BiSnPS6 (R3) / r2SCAN / calculated E_g: 0.93 eV
Pt₁₃In₉ (C2/m, no. 12) / r2SCAN / calculated E_g: 0.00 eV
Rb₃Ce₂NdS₆ (C2/m, no. 12) / r²SCAN+rVV10 (remark: 4f levels left out) / calculated E_g: 0.73 eV
Cs2RbCrCl6 (Fm-3m) / HSE06 / calculated E_g: 4.41 eV